DFT results

Q: What does the Boltzmann equation for a metal (r2SCAN, scaled by Ziman's formula, with PBEsol's spin-orbit correction) give for TaMo2 in No. 123?
A: The ρph(77 K) from Ziman's formula (r2SCAN, with any SOC correction) is 0.60 μΩ cm.